Computed values

Task: estimate the r2SCAN+U result for Tl3Mn2SnF9 [P-3m1].
Answer: antiferromagnetic-to-paramagnetic transition temperature 27 K, mean-field estimate of the ordering temperature 45 K, Curie–Weiss temperature -45 K, width of the magnon spectrum 4.6 meV and fastest spin-wave speed 1.8 km s⁻¹

Task: estimate the DFT-r2SCAN result for Ag$_2$Al$_7$Zn$_3$ [P2/m].
Answer: Bader volume averaged over Ag sites 22.8 Å^3, Bader volume averaged over Zn sites 16.3 Å^3 and Bader volume averaged over Al sites 15.1 Å^3

Q: What does DFT-r2SCAN give for Mg$_3$Pd$_{12}$W [P4/mmm]?
A: The lightness (L*) is 81, the CIELAB a* (+ red, − green) is 4, the colour coordinate b* is 1 and the C* is 4.

Q: What does r2SCAN+U give for O$_8$SrTi$_4$ [P$\bar{1}$]?
A: The heat of formation is -3.2 eV per atom.

Task: estimate the DFT-r2SCAN result for Bi$_2$O$_9$W$_2$ [Pbcn].
Answer: rigidity modulus 52.3 GPa, Young modulus 125 GPa, Poisson ratio (ν) 0.20, mass per unit volume 8.73 g/cm^3, bulk modulus B 67.7 GPa and universal anisotropy factor A$_U$ 0.20

Q: What does r2SCAN+U give for F$_6$InMoRb$_2$ [Fm$\bar{3}$m]?
A: The splitting between the top valence band and the next same-spin band is 0.27 eV.

Task: estimate the DFT-r2SCAN result for In$_2$Mg$_2$Ni$_3$ [R3m].
Answer: Re(ε) at 633 nm -6.9 and absorptive part ε$_2$ of the complex permittivity for 633 nm light 10

Q: What does r2SCAN+rVV10 with HSE06 band edges give for the $\mathrm{H_{i}}$ defect in tellurium(IV) oxide (TeO$_2$) [C2/c]?
A: The donor level (+/0) above E$_v$ is 2.63 eV and the donor level (+/0) below E$_c$ is 1.14 eV.

Task: estimate the HSE06 with spin–orbit coupling result for GaLiMg$_2$ [Fm$\bar{3}$m].
Answer: intrinsic σ/τ at 300 K 280 ×10¹⁸ per Ω m s, intrinsic σ/τ at 600 K 290 ×10¹⁸ per Ω m s and intrinsic σ/τ at 900 K 300 ×10¹⁸ per Ω m s

Q: What does r2SCAN+rVV10 give for C$_6$H$_5$BF$_2$O$_2$ [P2$_1$/c]?
A: The distance to the convex hull is 292 meV atom⁻¹, the crystal binding energy relative to isolated atoms is 5.21 eV per atom and the mass per unit volume is 1.72 g/cm^3.

Q: What does DFT-r2SCAN give for NiSiZr$_2$ [P2$_1$/m]?
A: The Ni-site V$_{zz}$ is 0.57 ×10²¹ V/m², the EFG asymmetry parameter η at the Ni site is 0.89, the unsigned quadrupole coupling constant (QCC) of Ni is 2.24 MHz, the highest Ni NQR frequency is 1.26 MHz, the Si-site V$_{zz}$ is -0.63 ×10²¹ V/m² and the EFG asymmetry parameter η at the Si site is 0.36.

Task: estimate the r2SCAN+rVV10 result for Ru5Ir6Co [Immm].
Answer: D(E) averaged from about 0.4 eV below to about 0.4 eV above E$_F$ 0.918 states/eV per atom, spin polarization around the Fermi energy -6.76 % and largest local spin magnetic moment μ$_{spin}$ 1.920 Bohr magnetons

Q: What does r2SCAN+rVV10 give for KSrYCl6 [P-31c]?
A: The distance to the convex hull is 48 meV atom⁻¹, the crystal binding energy relative to isolated atoms is 4.35 eV per atom and the mass per unit volume is 2.49 g/cm^3.

Task: estimate the DFT-r2SCAN result for Ca3Ni2Rh2As4 [P-3m1].
Answer: average net Bader charge per Ca atom 1.42 e, average net Bader charge per Ni atom -0.36 e, average net Bader charge per Rh atom -0.28 e and average net Bader charge per As atom -0.75 e

Task: estimate the DFT-r2SCAN result for Ni$_2$Pd$_5$(0 0 1) [I4/mmm] (top layer Pd, then Pd, Pd and Ni).
Answer: workfunction 5.1 eV

Task: estimate the DFT (LDA) result for a 2D sheet of S$_2$Se$_2$SnZr [C2/m] (N = 3 layers).
Answer: energy of cleavage 0.3 J m-2

Q: What does DFT-r2SCAN give for Au$_4$PtZn$_5$ [P4/mmm]?
A: The ratio of absorption cross-section to particle volume for a small sphere suspended in water at wavelengths of 400 to 700 nm is 21 μm²/μm³ and the ratio of absorption cross-section to particle volume for a small sphere suspended in water at wavelengths of 700 to 1350 nm is 1.3 μm²/μm³.

Task: estimate the r2SCAN+rVV10 result for C$_{11}$H$_4$O$_3$S$_2$ [P2$_1$].
Answer: energy offset between the first and second valence bands 0.00 eV

Task: estimate the DFT-r2SCAN result for La2Co2Ag [Cmmm].
Answer: La-site V$_{zz}$ 8.05 ×10²¹ V/m², EFG asymmetry parameter η at the La site 0.61, unsigned quadrupole coupling constant (QCC) of La 40.1 MHz, highest La NQR frequency 8.26 MHz, Co-site V$_{zz}$ -2.91 ×10²¹ V/m² and EFG asymmetry parameter η at the Co site 0.50

Q: What does r2SCAN+U+rVV10 give for RaMnCl5 [Cc]?
A: The Mn 3d orbital occupancy per atom is 5.1, the occupied Mn 3d band center relative to the valence band maximum is -3.38 eV, the Cl 3p orbital occupancy per atom is 5.6 and the occupied Cl 3p band center relative to the valence band maximum is -1.71 eV.

Task: estimate the DFT-r2SCAN result for the Al 2p core level of sigma-Ta2Al [P42/mnm] (reference: aluminium, in space group 225).
Answer: E$_B$ referred to the Fermi level 71.63 eV, chemical shift of the core level -1.07 eV, initial-state component of the XPS chemical shift -1.45 eV and final-state part of the XPS binding energy shift 0.38 eV

Task: estimate the r2SCAN+rVV10 result for ClCsF [I4/mmm].
Answer: electron effective mass m* 2.27 m0

Task: estimate the r2SCAN+rVV10 result for La$_5$Te$_4$Zn [I4/m].
Answer: heat of formation -1.5 eV per atom

Q: What does DFT-r2SCAN give for CSiY$_3$ [Cmcm]?
A: The magnetization M is 0.2 μ_B/atom.

Task: estimate the DFT-r2SCAN result for Tl3Na6SbAs2O12 [I222] (remark: doubtful).
Answer: electron effective mass m* 1.51 m0

Task: estimate the r2SCAN with HSE06 band edges result for the $\mathrm{Si_{Sb}}$ defect in O$_6$SbScTi [P$\bar{3}$1c].
Answer: acceptor level (0/−) above E$_v$ 1.17 eV and acceptor level (0/−) below E$_c$ 3.26 eV

Q: What does DFT-r2SCAN give for the (001) surface of Ti2NiP5 [Pnma] (ending in P over P and Ti)?
A: The workfunction is 4.8 eV.

Task: estimate the DFT-PBEsol result for Au3Sn6BiSb2 [C2/m] (+0.75% uniaxial strain along [001]).
Answer: frequency of the lowest Γ-point optical mode (negative values denote imaginary frequencies) 32.82 cm⁻¹

Task: estimate the r2SCAN+rVV10 result for stannous telluride (SnTe) [Pnma].
Answer: nearest-neighbour bond length d(Sn–Te) 2.94 Å

Q: What does r2SCAN+rVV10 give for BaBSe3 [C2/m]?
A: The C11 is 49.2 GPa, the C12 is 13.2 GPa, the C13 is 15.9 GPa, the C22 is 86.1 GPa, the C23 is 21.6 GPa and the C33 is 20.5 GPa.

Q: What does DFT-r2SCAN give for Ge$_2$PdY$_2$ [C2/m]?
A: The Bader volume averaged over Y sites is 16.4 Å^3, the Bader volume averaged over Pd sites is 22.2 Å^3 and the Bader volume averaged over Ge sites is 24.6 Å^3.

Q: What does HSE06 with spin–orbit coupling give for Bi$_2$Se$_2$Te [R3m]?
A: The Seebeck coefficient S of the undoped material at 300 K is -35 μV K⁻¹.